Compound & Symmetry & Functional & Result \\
\hline
La2PdZnAs2O2 & P-4m2 & PBEsol+DMFT & Sommerfeld constant 10.088 mJ/(mol K²) \\
La$_6$RuBi$_2$ & P$\bar{6}$2m & r2SCAN+rVV10 & distance to the convex hull 50 meV per atom; atomization energy per atom 4.81 eV atom⁻¹; N(E$_F$) 0.75 per eV per atom; unrenormalised electronic heat capacity coefficient 16.02 mJ/(mol K²); density 7.84 g/cc; formation energy with SOC -0.673 eV atom⁻¹ \\
NbAu$_5$ & Cmmm & PBEsol+DMFT & Sommerfeld constant 20.298 mJ/(mol K²) \\
La$_2$Zr$_2$O$_7$ pyrochlore & - & DFT (r2SCAN) & vibrational entropy S$_{vib}$ at T = 50 K 19 J/(mol K); vibrational entropy S$_{vib}$ at T = 100 K 66 J/(mol K); vibrational entropy S$_{vib}$ at T = 200 K 165 J/(mol K); vibrational entropy S$_{vib}$ at T = 298 K 246 J/(mol K); vibrational entropy S$_{vib}$ at T = 600 K 417 J/(mol K); vibrational entropy S$_{vib}$ at T = 1000 K 551 J/(mol K) \\
Sr$_2$Pd$_3$Ag & R$\bar{3}$m & DFT (r2SCAN) & distance to the convex hull 1 meV per atom; atomization energy per atom 3.69 eV atom⁻¹; N(E$_F$) 0.38 per eV per atom; unrenormalised electronic heat capacity coefficient 5.34 mJ/(mol K²); density 7.95 g/cc \\
NbFeB$_4$ & Pbam & DFT (r2SCAN) & distance to the convex hull 118 meV per atom; atomization energy per atom 6.35 eV atom⁻¹; N(E$_F$) 0.36 per eV per atom; unrenormalised electronic heat capacity coefficient 5.16 mJ/(mol K²); density 6.40 g/cc \\
Mg$_4$CoCu$_3$ & P4/mmm & PBEsol+DMFT & Sommerfeld constant 21.384 mJ/(mol K²) \\
Fe$_2$CoSi & Immm & DFT (r2SCAN) & distance to the convex hull 78 meV per atom; atomization energy per atom 4.93 eV atom⁻¹; N(E$_F$) 0.42 per eV per atom; unrenormalised electronic heat capacity coefficient 3.96 mJ/(mol K²); density 7.42 g/cc \\